## SrPd3Zn2 (P6/mmm)
r2SCAN results
ε″ (interband, 3 eV): 6.9
ε″ (interband, 5 eV): 4.6

## PuSi2 (P6/mmm)
r2SCAN results
ε″ (interband, 0.5 eV): 48
ε″ (interband, 0.75 eV): 49
ε″ (interband, 1 eV): 39
ε″ (interband, 1.25 eV): 33
ε″ (interband, 1.5 eV): 34
ε″ (interband, 2 eV): 30

## Y2RhIr3P4 (P-4m2)
r2SCAN results
ε″ (interband, 3 eV): 13
ε″ (interband, 5 eV): 8.7

## Ru3Rh (P-6m2)
r2SCAN results
ε″ (interband, 3 eV): 31
ε″ (interband, 5 eV): 7.6

## SrCaNi4Sn2 (P-6m2)
r2SCAN results
ε″ (interband, 0.5 eV): 6.6
ε″ (interband, 0.75 eV): 4.2
ε″ (interband, 1 eV): 6.2
ε″ (interband, 1.25 eV): 16
ε″ (interband, 1.5 eV): 12
ε″ (interband, 2 eV): 9.4

## LaSb (P4/mmm)
r²SCAN+rVV10 results
ε″ (interband, 3 eV): 19
ε″ (interband, 5 eV): 8.3

## Y3MgAu2 (P4/mmm)
r2SCAN results
ε″ (interband, 0.5 eV): 62
ε″ (interband, 0.75 eV): 43
ε″ (interband, 1 eV): 25
ε″ (interband, 1.25 eV): 18
ε″ (interband, 1.5 eV): 17
ε″ (interband, 2 eV): 10

## Y3Ga8Al3 (Immm)
r2SCAN results
ε″ (interband, 3 eV): 19
ε″ (interband, 5 eV): 6.9

## SrMgPt (P4/nmm)
r2SCAN results
ε″ (interband, 0.5 eV): 34
ε″ (interband, 0.75 eV): 28
ε″ (interband, 1 eV): 26
ε″ (interband, 1.25 eV): 32
ε″ (interband, 1.5 eV): 32
ε″ (interband, 2 eV): 12

## MgFeRh2 (P4/mmm)
r2SCAN results
ε″ (interband, 3 eV): 18
ε″ (interband, 5 eV): 5.7

## TaSe5 (Cmcm)
r²SCAN+rVV10 results
ε″ (interband, 3 eV): 5.2
ε″ (interband, 5 eV): 8.7

## Ca3SiN (Pm-3m)
r2SCAN results
ε″ (interband, 0.5 eV): 14
ε″ (interband, 0.75 eV): 15
ε″ (interband, 1 eV): 9.0
ε″ (interband, 1.25 eV): 3.9
ε″ (interband, 1.5 eV): 3.1
ε″ (interband, 2 eV): 1.5

## Zr5Al3P (P6_3/mcm)
r2SCAN results
ε″ (interband, 3 eV): 12
ε″ (interband, 5 eV): 9.9

## Sr2RhGa3 (P63/mmc)
r2SCAN results
ε″ (interband, 0.5 eV): 54
ε″ (interband, 0.75 eV): 36
ε″ (interband, 1 eV): 28
ε″ (interband, 1.25 eV): 21
ε″ (interband, 1.5 eV): 20
ε″ (interband, 2 eV): 15

## Ta3Ru5 (Cmmm)
r2SCAN results
ε″ (interband, 3 eV): 32
ε″ (interband, 5 eV): 17

## Sc6Rh7Al16 (Fm-3m)
r2SCAN results
ε″ (interband, 3 eV): 11
ε″ (interband, 5 eV): 9.9